Simulation summary

compound; space group; method; volume V after geometry optimisation with a machine-learned force field [Å3/atom]; formation energy from a machine learning potential at its own optimized geometries [eV per atom]; ML-potential decomposition energy (negative if stable, all structures relaxed with the same potential) [meV per atom]
Zn3HfO5; Pmma; the learned potential PET-MAD, at its own relaxed structure and not DFT's; 12.05; -2.232; 145